DFT results

LiScVCl6 (space group P-31c) was studied in r²SCAN+U, where its minimum scandium–chlorine bond distance d_min equals 2.49 Å, its minimum vanadium–chlorine bond distance d_min equals 2.50 Å and its minimum lithium–chlorine bond distance d_min equals 2.64 Å.